AgCuCa3 in P21/m / r2SCAN / unit cell volume (10 atoms): 279.0 Å³ / volume per atom: 27.90 Å³
ZrW2MoN4 in P3m1 / r2SCAN / unit cell volume: 84.51 Å³ / number of formula units Z: 1
PbCuSr in P63/mmc / LDA / unit cell volume (Z = 2): 153.0 Å³
AuCo4Cu5Ca2Ge4O24 in Fddd / r2SCAN / unit cell volume: 2982 Å³ / number of atoms in the cell: 320
AlGa2ScN4 in P2/m / r2SCAN / unit cell volume (8 atoms): 77.44 Å³
RhGa3P2 in P3m1 / r2SCAN+rVV10 / unit cell volume (6 atoms): 112.0 Å³
β-BiCsS2 / r2SCAN+rVV10 / unit cell volume: 531.7 Å³ / number of atoms in the cell: 16
Ta3TiS6 in P6322 / r2SCAN+rVV10 / unit cell volume: 356.2 Å³ / number of formula units Z: 2 / volume per atom: 17.81 Å³
PbMgLi2 in Fm-3m / r2SCAN / unit cell volume: 309.8 Å³ / number of atoms in the cell: 16
Sc3Ge4 in Cmcm / revTPSS / unit cell volume (Z = 4): 520.8 Å³
MgI3(SCN) in Pmn21 / r2SCAN+rVV10 / unit cell volume: 423.8 Å³ / number of formula units Z: 2
SnSr3Ge2F18 in R32 / SevenNet-l3i5+D3(BJ) (machine-learned potential) / unit cell volume (hexagonal axes): 1158 Å³ / number of formula units Z: 3